According to r2SCAN, SnAlZn2Rh4 [P4/mmm] has a 5s-projected electron count per Sn site in the occupied bands of 1.3, a centre of gravity of the occupied Sn 5s states with respect to the Fermi energy of -8.94 eV, a 5p-projected electron count per Sn site in the occupied bands of 2.8 and a centre of gravity of the occupied Sn 5p states with respect to the Fermi energy of -4.66 eV.
At the r2SCAN level, In3Pd11Co2S2 [I4/mmm] (remark: the magnetic order is undecided) shows a net spin moment of 0.00 μB per atom.
At the r2SCAN level, RhVNb6 [I4/mmm] shows an ωp of 5.02 eV, a Fermi velocity vF (rms) of 4.75 ×10⁵ m/s, a bulk resistivity × electron mean free path of 9.87 ×10⁻¹⁶ Ω m², a minimum plasma frequency of 3.53 eV, a maximum plasma energy ħω_p of 5.62 eV and a product of bulk resistivity and mean free path (ρ0λ) along the optimal axis of 7.86 ×10⁻¹⁶ Ω m².
At the PET-OMat-S (machine-learned potential) level, Na2Li2HfO4 [C2/m] shows a K0 of 72 GPa.